r2SCAN gives Ru8GeSi7 (space group Pm-3m) a unit-cell volume (16 atoms) of 200.5 Å³. PBEsol predicts that FeTi2F9 (space group P-3m1) has a volume of the unit cell (12 atoms) of 176.2 Å³. r2SCAN+U gives La2VTcO6 (space group R-3) a unit-cell volume (hexagonal axes) of 375.3 Å³ and a number of formula units Z of 3. PET-OMat-S (machine-learned potential) gives ZnMnS2 (space group Cm) a conventional cell volume (Z = 2) of 169.4 Å³. LDA predicts that Pt3Au (space group Pm-3m) has a unit cell volume (4 atoms) of 60.50 Å³ and a volume per atom of 15.13 Å³. HSE06 predicts that Nb2TaK3O9 (space group P3m1) has a volume of the unit cell of 192.8 Å³ and a number of formula units Z of 1. r2SCAN predicts that CrCo3AgSe5 (space group P3m1) has a volume of the unit cell (Z = 1) of 213.0 Å³. r2SCAN predicts that Fe3Co4Ga (space group P4/mmm) has a cell volume (Z = 1) of 91.44 Å³. PBEsol gives In2Pt2Sr (space group I4/mmm) a unit cell volume of 226.3 Å³ and a number of atoms in the cell of 10. PBE+D3(BJ) predicts that tungsten disulfide (space group P6_3/mmc) has a unit cell volume of 104.5 Å³ and a number of formula units Z of 2. LDA predicts that In2Ga3BSb6 (space group P3m1) has a unit-cell volume of 335.7 Å³ and a number of formula units Z of 1. vdW-DF-cx predicts that wurtzite indium phosphide (space group P6_3mc) has a unit cell volume (4 atoms) of 104.5 Å³.